DFT results

| compound | symmetry | method | result |
|---|---|---|---|
| KTlCdSiS₄ | I222 | SevenNet-l3i5+D3(BJ) (machine-learned potential) | cell volume V 383.6 Å³; number of atoms in the cell 16; volume per atom 23.98 Å³ |
| V₂Al₃ | P4₁32 | r2SCAN | cell volume (Z = 4) 297.2 Å³; volume per atom 14.86 Å³ |